Simulation summary

[r2SCAN+rVV10] I4/mmm MoSi₂(101)/F4̄3m CdSe(110) interface (remark: this method failed a lab check: work of separation): work of interfacial separation = 1.24 J m-2